Task: estimate the r2SCAN result for Sr2IrGe in Amm2.
Answer: interband imaginary permittivity ε″ at 3 eV 7.9 and interband imaginary permittivity ε″ at 5 eV 4.9

Task: estimate the r2SCAN result for Ga₉Rh₂Sc₃ in Immm, No. 71.
Answer: EFG V_zz (Rh) -2.32 ×10²¹ V/m² and asymmetry parameter η of the Rh EFG tensor 0.77

Q: What does r2SCAN+rVV10 with HSE06 band edges give for Nb_{Sn} in CdI2-type stannic selenide (at the allowed chemical potentials that minimize its formation energy)?
A: The defect formation energy at mid-gap is 0.70 eV.

Task: estimate the r2SCAN result for AlMnRu₂ in Fm3̄m, No. 225.
Answer: optical absorption per unit volume of a small spherical particle in water between 400 and 700 nm 9.4 μm²/μm³ and optical absorption per unit volume of a small spherical particle in water between 700 and 1350 nm 3.3 μm²/μm³

Q: What does r2SCAN give for the (001) surface of Cu₂LiSe₄Ta in P4̄2m, No. 111 (remark: may be polar)?
A: The surface energy σ is 0.51 J/m2.

Task: estimate the r2SCAN+rVV10 result for ZnAu2SiTe4 in I-42m.
Answer: solar absorptance at zero transmittance 64 %, VLT (10 nm film) 45 %, bandwidth of hyperbolic dispersion 0.00 eV and average interband ε₂ between 800 and 2500 nm 5.9

Task: estimate the r2SCAN+rVV10 result for Eu₆HIn₂N in Fm3̄m, No. 225.
Answer: Bader volume averaged over Eu sites 23.3 Å³, Bader volume averaged over In sites 47.4 Å³, Bader volume averaged over N sites 15.0 Å³ and Bader volume averaged over H sites 10.5 Å³

Q: What does PBEsol+D3 give for Ca₂Ga₄Sr in Immm, No. 71?
A: The cell volume per atom is 25.2 A^3/atom.

Q: What does LDA give for Cl₄CuLi₃ in R3m, No. 160?
A: The lowest optical phonon frequency at Γ (imaginary shown as negative) is 24.61 cm^-1.

Task: estimate the r2SCAN+rVV10 result for a fcc Pb(100)/fcc Pt(111) stack, coincidence cell 2.
Answer: work of separation (WoS) 2.82 J/m2, shortest interatomic distance across the interface 2.71 Å and contact potential difference (CPD) -2.02 eV

Q: What does r2SCAN give for AuInSm in P6̄2m, No. 189?
A: The optical absorption per unit volume of a small spherical particle in water between 400 and 700 nm is 14 μm²/μm³ and the optical absorption per unit volume of a small spherical particle in water between 700 and 1350 nm is 4.3 μm²/μm³.

Task: estimate the r2SCAN+U result for La2FeSnO6 in R-3.
Answer: E(VB) − E(VB−1) in the spin channel of the valence-band maximum 0.90 eV

Task: estimate the r2SCAN result for Al₆Ba₂CuPd in R3̄m, No. 166.
Answer: interband imaginary permittivity ε″ at 0.5 eV 30, interband imaginary permittivity ε″ at 0.75 eV 30, interband imaginary permittivity ε″ at 1 eV 34, interband imaginary permittivity ε″ at 1.25 eV 35, interband imaginary permittivity ε″ at 1.5 eV 26 and interband imaginary permittivity ε″ at 2 eV 24

Q: What does r2SCAN give for CrLi₂MnO₄ in C2/c, No. 15?
A: The largest local moment is 3.22 Bohr magnetons, the magnetization is 0.00 T and the energy gain of the FM state over the most stable alternative spin configuration is -69 meV per magnetic atom.

Task: estimate the HSE06 result for Bi2OSe2 in P4/nmm.
Answer: computed direct band gap 1.11 eV, computed band gap in the presence of spin-orbit coupling 0.46 eV and computed E_g^dir (with SOC) 0.46 eV

Q: What does r2SCAN+rVV10 give for ordered RbCd₀.₅Zn₀.₅Cl₃ in R3̄, No. 148?
A: The average electron effective mass is 0.30 mₑ.

Experiment gives ZrSi (Pnma) a formation enthalpy of -37 kcal/mol (FeB type, 298 K).
Q: What does revPBE+D3 give for alpha-ZrSi in Pnma?
A: The formation enthalpy is -1.10 eV atom⁻¹.

Q: What does HSE06 give for Clᵢ in a-Si₃₆.₃₆N₁₈.₁₈O₄₅.₄₅ (at.%) (site average) (remark: this method missed its lab check in oxides; a learned potential made the glass; HSE06 spreads holes too much in silica; only 1 of 6 sites gave a value)?
A: The vertical CTL (0 → +1) vs. VBM is -0.62 eV, the vertical defect level below E_c, charge state 0 to +1 is 6.57 eV, the vertical CTL (-1 → 0) vs. VBM is 0.40 eV and the vertical defect level below E_c, charge state -1 to 0 is 5.54 eV.

Q: What does rev-vdW-DF2 give for Hf2NbTe6 in P-31c?
A: The cell volume per atom is 28.3 A^3/atom.

Task: estimate the r2SCAN result for Zr2PdAu in Pmc21.
Answer: net μ_spin (SOC) 0.28 μB per formula unit

Experimentally, unstrained BN (3-coordinated, P63/mmc) has a refractive index of 1.952 (at 589 nm, mean over crystal directions). Experimentally, unstrained BN (hexagonal, P63/mmc) has an exciton binding energy of 130 meV.
Q: What does G0W0+BSE give for hexagonal boron nitride (+3.6% strain applied along the [11̄00] axis)?
A: The lowest direct exciton binding energy is 0.764 eV, the optical gap (lowest bright exciton) is 5.957 eV and the index of refraction at 589 nm (excitons included) is 2.087.

Task: estimate the HSE06 result for Ga2IrO6 in Pnnm.
Answer: size of the largest magnetic moment inside any iridium atomic sphere 0.35 Bohr magnetons and size of the largest magnetic moment inside any oxygen atomic sphere 0.15 Bohr magnetons

Q: What does r2SCAN give for V_{O}× in BO₃PSr₃ in P6₃/mmc, No. 194 (O-rich chemical potentials)?
A: The energy of formation is 6.59 eV.

Task: estimate the r2SCAN result for montebrasite (AlHLiO₅P).
Answer: nearest-neighbour bond length d(H–O) 0.97 Å, nearest-neighbour bond length d(P–O) 1.53 Å, nearest-neighbour bond length d(Al–O) 1.85 Å and nearest-neighbour bond length d(Li–O) 1.97 Å